Simulation summary

| formula | space group | functional | result |
|---|---|---|---|
| Ni₈ZnSn₂ | Immm, orthorhombic | r²SCAN | volume of the conventional unit cell (Z = 2) 280.7 Å³ |
| tetragonal perovskite SRO | I4/mcm, tetragonal | PBE | volume of the conventional unit cell 248.5 Å³; number of atoms in the cell 20 |